Simulation summary

compound  space group  method  remark  result
Hf3 O18 Si3 Y4  Cm, #8  r²SCAN  -  unit cell volume (56 atoms) 673.8 Å³
As1 In1 Na1  C2/m, #12  r²SCAN  -  unit cell volume 322.6 Å³; number of atoms in the cell 12
Be1 Mn1 O4 Pb1  Pnma, #62  r²SCAN+U  -  volume of the conventional unit cell (Z = 4) 329.8 Å³
Mg1 O6 Ta1 V2  P1, #1  r²SCAN+U  -  unit-cell volume 107.3 Å³; number of atoms in the cell 10
Ag3 Al5  P-6m2, #187  PBEsol  -  unit-cell volume (8 atoms) 130.3 Å³
Ba1 Tl3  P63/mmc, #194  r²SCAN+rVV10  -  cell volume V (Z = 2) 258.7 Å³
Fe6 Ge6 Mn1  P6/mmm, #191  r²SCAN  doubtful  conventional cell volume 176.6 Å³; number of atoms in the cell 13
C14H23NO2  P-1  r²SCAN+rVV10  -  unit cell volume (Z = 2) 668.8 Å³; volume per atom 8.360 Å³
H6 Pd1 Sr1  R-3m, #166  PBEsol  -  cell volume V (hexagonal axes, 24 atoms) 236.9 Å³; volume per atom 9.870 Å³
La2Rh2Ga  Cmce  SevenNet-l3i5 (machine-learned potential)  doubtful: it relaxed to a cell whose proportions differ from the given one's by over 8%  conventional cell volume 445.0 Å³; number of formula units Z 4; volume per atom 22.25 Å³
Sr2Ga3Al5  P-4m2  PBEsol  -  unit cell volume 210.7 Å³; number of atoms in the cell 10; volume per atom 21.07 Å³
In1 Lu2 N5 Sc2  R3m, #160  PET-OMat-S (machine-learned potential)  -  conventional cell volume (hexagonal axes) 377.4 Å³; number of atoms in the cell 30
PtCuAl  P-3m1  r²SCAN+SOC  -  unit-cell volume (6 atoms) 81.56 Å³; volume per atom 13.59 Å³
SrSnO3  Imma  MACE-MPA-0 (machine-learned potential)  -  unit cell volume 274.8 Å³; number of atoms in the cell 20; volume per atom 13.74 Å³
B3 Ca2 N6 Na1 Sr2  Fmmm, #69  revTPSS  -  cell volume 805.6 Å³; number of formula units Z 4
LaAg2GeSi  I4mm  r²SCAN  -  volume of the conventional unit cell 203.2 Å³; number of formula units Z 2
N3 Nb1 Ru1 Ta1  Amm2, #38  PBEsol  -  unit cell volume 126.8 Å³; number of atoms in the cell 12
C2 Mo2 Ti1  Pbcn, #60  r²SCAN  -  unit-cell volume (40 atoms) 463.2 Å³; volume per atom 11.58 Å³
As1 In2 Sb1  P-4m2, #115  PBEsol  -  unit cell volume 125.5 Å³; number of formula units Z 1
Al6 As2 N3 P1  P31m, #157  LDA  -  volume of the conventional unit cell 182.3 Å³; number of formula units Z 1
vanadium monoboride  Fm-3m, #225  RPBE  -  unit cell volume 80.15 Å³; number of atoms in the cell 8
CaGe2Zn2  I4/mmm  r²SCAN+SOC  -  volume of the conventional unit cell 191.8 Å³; number of atoms in the cell 10
Nb1 Pd2 Zn3  P4mm, #99  PBEsol  -  conventional cell volume 86.61 Å³; number of formula units Z 1
Ca1 Pd2 Si2  I4/mmm, #139  r²SCAN  -  cell volume V 173.6 Å³; number of formula units Z 2
K2H2Se  C2/c  SCAN+rVV10  -  cell volume 443.2 Å³; number of atoms in the cell 20
K1 O2 Y1  P63/mmc, #194  TM  -  unit cell volume 127.8 Å³; number of atoms in the cell 8
CClN  Imm2  rVV10  -  unit-cell volume (Z = 2) 125.1 Å³; volume per atom 20.84 Å³
Fe3 Hf1 Nb1 W1  R3m, #160  r²SCAN  -  unit cell volume (hexagonal axes, 18 atoms) 268.7 Å³
cubic perovskite SrVO3  -  SevenNet-0 (machine-learned potential)  -  unit cell volume (Z = 1) 59.63 Å³
Fe1 H2 Ni1 O4  P1, #1  r²SCAN+rVV10  -  cell volume (8 atoms) 61.68 Å³
As1 Ir1 La1  I41md, #109  revTPSS  -  unit-cell volume 260.4 Å³; number of atoms in the cell 12
NbAsP  P-1  r²SCAN  -  unit cell volume (Z = 2) 103.5 Å³